DFT results

Within r2SCAN, HgN4H8Cl2 [C2/m] is found to have an onset of strong absorption (10 per μm) of 4.666 eV, a reflectance at 589 nm of 9.253 %, a refractive index at 589 nm of 1.874, an extinction coefficient at 589 nm of 0.000, a refractive index at 193 nm of 1.580 and an extinction coefficient at 193 nm of 1.117.
Within r2SCAN, Sr2Ca2AsBiO [I4mm, no. 107] (under biaxial strain of -3% in the (110) plane) is found to have an onset of strong absorption (10 per μm) of 2.377 eV, a reflectance at 589 nm of 27.98 %, a refractive index at 589 nm of 3.228, a refractive index at 193 nm of 1.487 and an extinction coefficient at 193 nm of 1.927.
Within PBEsol, TiHfGe2O8 [I-4, no. 82] ((001) in-plane biaxial strain of +1.6%, no out-of-plane cell relaxation) is found to have an onset of strong absorption (10 per μm) of 2.661 eV, a reflectance at 589 nm of 20.33 %, a refractive index at 589 nm of 2.642, an extinction coefficient at 589 nm of 0.000, a refractive index at 193 nm of 1.992 and an extinction coefficient at 193 nm of 1.201.
Within TASK, Pb2Li2STeF2 [P4mm] is found to have an onset of strong absorption (10 per μm) of 3.887 eV, a reflectance at 589 nm of 17.31 %, a refractive index at 589 nm of 2.425, an extinction coefficient at 589 nm of 0.000, a refractive index at 193 nm of 1.736 and an extinction coefficient at 193 nm of 1.839.